{"compound": "tetragonal MoO2(001) on a rutile IrO2(110) substrate", "method": "r²SCAN+rVV10", "work per unit area to separate the interface into two free surfaces [J m-2]": 1.78, "closest atomic contact across the interface [Å]": 1.97, "Φ(film) − Φ(substrate) [eV]": -1.04}
{"compound": "CsCl-type PrHg(100) on a tetragonal InGaAs2(001) [zincblende (100)] substrate", "method": "r²SCAN+rVV10", "remark": "this method failed a lab check: work of separation", "work per unit area to separate the interface into two free surfaces [J m-2]": 2.19}